With PET-OMat-S (machine-learned potential), we obtain for MgZnO2 (P-6m2) (+1% strain applied along the [1-100] axis) an elastic strain energy of 0.384 meV/atom and a σ_uniaxial (tensile > 0) of 1.046 GPa.

Calculations on Ba2Ge (Pnma) with HSE06 hybrid DFT yield a computed minimum direct energy gap of 0.32 eV.

Calculations on ThRhBi (F-43m) with r2SCAN+rVV10 yield an average volume per atom of 25.8 Å³ per atom.

Calculations on NbVO5 (P21/m) with r2SCAN+D4 yield a D_calc of 4.09 g/cc.

With r2SCAN+U, we obtain for CaFeMo2O8 (P2/c) a D_calc of 4.87 g/cc.

With r2SCAN meta-GGA, we obtain for CsAgF4 (P-62m) a total magnetic moment per atom of 0.00 μB per atom.

With PET-OMAD-S (machine-learned potential), we obtain for InAlPSb (P3m1) (remark: without LO-TO splitting) a highest phonon wavenumber at q = 0 (without LO–TO splitting) of 348 1/cm.

With vdW-DF-cx, we obtain for Ru2Ir (C2/m) (remark: doubtful: it includes the strain energy of another functional's geometry) a formation enthalpy of -0.03 eV per atom.

With DFT (PBE), we obtain for LiRh2Sn (Fm-3m) a formation enthalpy of -0.55 eV per atom.

With r2SCAN+rVV10, we obtain for Be(H2PO2)2 (P41212) a total magnetic moment per atom of 0.00 μB per atom.

Calculations on Sr3TlN (Pm-3m) with r2SCAN meta-GGA yield a largest site-resolved magnetic moment of 0.50 μ_B, a saturation magnetisation μ_0M_s of 0.00 T, an absolute DOS spin polarization at E_F of 0.0 % and an energy of the lowest non-ferromagnetic order relative to the ferromagnetic state of -22 meV per magnetic atom.

Calculations on WMo2Se4S2 (P3m1) with r2SCAN+D4, averaged at 300 K yield a direction-averaged hole mass of 1.26 m0.

With r2SCAN meta-GGA, we obtain for Au ((110) in-plane biaxial strain of +3%, no out-of-plane cell relaxation) an intrinsic resistivity at 300 K of 4.8 micro-ohm cm. Experimentally, unstrained Au (Fm-3m) has a resistivity of 2.4 μΩ cm (300 K).

With PET-MAD-S 1.6 (machine-learned potential), we obtain for RuMg (P-6m2) a lowest zone-center optical phonon frequency (negative if imaginary) of 149.0 1/cm.

Calculations on K2ZnO2 (Ibam) with HSE06 hybrid DFT yield an average volume per atom of 16.9 Å³ per atom.

Calculations on ZnAl (P4/nmm) with r2SCAN meta-GGA yield a total magnetic moment per atom of 0.00 μB per atom.

With r2SCAN meta-GGA, we obtain for TiTa2Ru3 (P4/mmm) a cell length a of 3.070 Å, a c lattice constant of 9.750 Å, a D_calc of 12.88 g/cc and a mean nearest-neighbor separation of 2.698 Å.

With r2SCAN+rVV10, we obtain for MgGaF5 (C2221) a computed minimum direct energy gap of 6.96 eV.

Calculations on As8P8Te4 (P-1) with r2SCAN meta-GGA yield a D_calc of 3.96 g/cc and an atomization energy per atom of 2.94 eV per atom.

With r2SCAN meta-GGA, we obtain for Li2CuAuO4 (Cmme) a D_calc of 6.57 g/cc, a decomposition energy (negative if stable) of 68 meV/atom and an atomization energy per atom of 3.81 eV per atom.

With r2SCAN meta-GGA, we obtain for CaYAl4 (F-43m) a formation enthalpy of -0.45 eV per atom.

Calculations on TaVN2 (P-6m2) with r2SCAN meta-GGA yield a Voigt–Reuss–Hill shear modulus of 254.7 GPa, a VRH Young's modulus of 613.3 GPa, a c11 of 648.2 GPa, a c12 of 192.0 GPa, a c13 of 137.1 GPa and a c33 of 894.3 GPa.

Calculations on Ca2PoI2 (R-3m) (temperature: 300, bands: hse06, carriers: holes, doping: 19) with perturbation theory (r2SCAN) yield a high-frequency dielectric constant used as input to AMSET of 4.5.

Calculations on Ra2LaTaO6 (R-3) with HSE06 hybrid DFT yield an average volume per atom of 16.6 Å³ per atom.